When Ca2N on 3C-SiC(110) is calculated with r2SCAN with HSE06 band edges (remark: this method failed its lab check), the n-type SBH is 0.56 eV and the p-type SBH is 1.66 eV. When TmNiP (space group P63/mmc) is calculated with r2SCAN meta-GGA, the imaginary part of the interband dielectric function at 3 eV is 6.5 and the imaginary part of the interband dielectric function at 5 eV is 8.9. When HgCdSSe (space group P3m1, #156) is calculated with r2SCAN meta-GGA, the formation enthalpy is -0.47 eV/atom. When ZrHfAg (space group P4/nmm) is calculated with HSE06 hybrid DFT, the formation enthalpy is -0.01 eV/atom. We ran r2SCAN meta-GGA on MgZrPt2Sb2 (space group I-42d, #122) and found that its phonon cutoff frequency is 251 cm-1, its mean vibrational frequency is 153 cm-1, its Debye characteristic temperature from the first moment of the phonon spectrum is 293 K, its largest phonon DOS gap is 25 cm-1, its energy of zero-point lattice vibrations is 28.4 meV per atom and its specific heat c_v at 298 K is 0.190 J g⁻¹ K⁻¹. When Mg4RhCu (space group P4/mmm) is calculated with r2SCAN-L, the DOS near E_F (about ±0.2 eV) is 0.290 states/eV per atom. We ran r2SCAN+U on CaUO3 (space group Pmma) and found that its energy above the convex hull is 87 meV per atom and its crystal density is 6.92 g cm⁻³. In the lab, CaUO3 (perovskite type) shows a density of 7.57 g/cm³ (X-ray cell volume). When CaS2 (space group Pna21) is calculated with rev-vdW-DF2, the Θ_D (elastic) is 342.9 K. We ran r2SCAN+rVV10 on RbErO2(10-14) on a GaSb(110) substrate and found that its work of interfacial separation is 0.49 J/m², its d_min (film–substrate) is 1.87 angstrom and its interfacial dipole is -2.21 eV. When VNi2Zn (space group P4/mmm, #123) is calculated with DFT (PBEsol) (remark: without LO-TO splitting), the top zone-centre optical mode is 306 cm-1. We ran PET-OMat-S (machine-learned potential) on CaIn2S4 (space group Cccm) and found that its formation enthalpy is -0.99 eV/atom. When Mg3FeO6 (space group R-3) is calculated with r2SCAN+U, the electric field gradient V_zz at Mg is -0.90 ×10²¹ V/m², the EFG asymmetry parameter η at the Mg site is 0.40, the magnitude of C_Q(Mg) is 4.35 MHz and the highest NQR transition frequency for Mg is 1.27 MHz.